Calculated properties

CaC2-type YbC2 was studied in r2SCAN, where its hyperbolic bandwidth equals 0.00 eV and its avg. Im ε_inter for λ from 800 to 2500 nm equals 15. Within r2SCAN, Sn2Au (space group R-3m) is found to have a hyperbolic bandwidth of 0.00 eV and an avg. Im ε_inter for λ from 800 to 2500 nm of 41. Within r2SCAN, AlPdCa (space group Pbcm) is found to have a hyperbolic bandwidth of 0.00 eV and an avg. Im ε_inter for λ from 800 to 2500 nm of 34. Al7Pd4Sr3 (space group C2/m) was studied in r2SCAN, where its hyperbolic bandwidth equals 0.00 eV and its avg. Im ε_inter for λ from 800 to 2500 nm equals 39.